Calculated properties

Compound	Method	Remark	Density of the insulating layer [g/cm3]	Optical dielectric constant of the insulator
a-Si0.6Zr0.4O2/GaN gate stack	r2SCAN	a learned potential made the glass	3.21	2.84